DFT results

MgInZr8Au2 (I4/mmm)
functional: PBEsol
volume of the conventional unit cell (24 atoms): 508.6 Å³

ZnSiO3 ilmenite
functional: MACE-MPA-0 (machine-learned potential)
unit-cell volume (hexagonal axes): 279.9 Å³
number of atoms in the cell: 30
volume per atom: 9.329 Å³

In2GaAsSb2 (Pm)
functional: PBE
cell volume: 384.1 Å³
number of formula units Z: 2

KSnH (Ama2)
functional: BEEF-vdW
cell volume V: 354.1 Å³
number of formula units Z: 4
volume per atom: 29.51 Å³